First-principles data

## thortveitite-type scandium pyrosilicate
SevenNet-l3i5 (machine-learned potential) results
volume of the conventional unit cell: 260.2 Å³
number of atoms in the cell: 22
volume per atom: 11.83 Å³

## CaZn₂AlSn (space group F222)
r2SCAN meta-GGA results
unit-cell volume: 415.1 Å³
number of formula units Z: 4

## Ca3Al2O6 (space group R3)
HSE06 hybrid DFT results
volume of the conventional unit cell (hexagonal axes, 99 atoms): 1370 Å³

## Sr₃FeSbO₇ (space group I4mm)
r2SCAN+U results
unit cell volume (Z = 2): 328.8 Å³